[r2SCAN+rVV10] PtS6F2 [C2/m, No. 12]: avg. NN distance at the Pt site (2 neighbors) = 1.968 Å